α-V2O5 in Pmmn
functional: r2SCAN+U
theoretical specific capacity for lithium insertion: 142 mAh/g